## Ni3Pd (Fm-3m)
DFT (r2SCAN) results
unit cell volume (Z = 4): 189.8 Å³

## VFe4Pd (F-43m)
r2SCAN+rVV10 results
remark: doubtful
unit cell volume: 306.4 Å³
number of formula units Z: 4
volume per atom: 12.77 Å³

## PbGe3O8 (R-3)
hybrid DFT (HSE06) results
unit cell volume (hexagonal axes): 341.9 Å³
number of atoms in the cell: 36

## Ba2Se3 (I4_1md)
DFT (LDA) results
unit cell volume (Z = 4): 592.8 Å³

## RbCuInCl6 (C2)
r2SCAN+rVV10 results
unit cell volume (Z = 2): 514.4 Å³
volume per atom: 28.58 Å³

## Mn2O3(SeO4) (P-3)
r2SCAN+U+rVV10 results
unit cell volume: 242.4 Å³
number of atoms in the cell: 20

## InVP2Cl2 (Cm)
DFT (LDA) results
remark: doubtful
unit cell volume (Z = 2): 269.6 Å³
volume per atom: 22.47 Å³

## SnGeHfSiO8 (Imm2)
DFT (r2SCAN) results
unit cell volume: 249.7 Å³
number of atoms in the cell: 24
volume per atom: 10.40 Å³

## TiWCP (R3m)
DFT (r2SCAN) results
unit cell volume (hexagonal axes, 12 atoms): 152.8 Å³

## KNaThCl6 (P-31c)
r2SCAN+rVV10 results
unit cell volume: 565.6 Å³
number of formula units Z: 2

## Nb2Mo3 (R-3m)
DFT-PBEsol results
unit cell volume (hexagonal axes): 241.8 Å³
number of formula units Z: 3

## Mn2B2C (Cmcm)
DFT-PBE results
unit cell volume: 160.2 Å³
number of formula units Z: 4

## LiSrN (P4_2/mmc)
r2SCAN+rVV10 results
unit cell volume: 107.3 Å³
number of atoms in the cell: 6

## TaAu2 (P6/mmm)
rMS-RPBEl results
unit cell volume (Z = 1): 50.60 Å³
volume per atom: 16.87 Å³

## Ti2TaVGe2 (Immm)
r2SCAN+SOC results
unit cell volume (12 atoms): 190.5 Å³

## CaVO3 (P2_1)
DFT (r2SCAN) results
unit cell volume (10 atoms): 151.4 Å³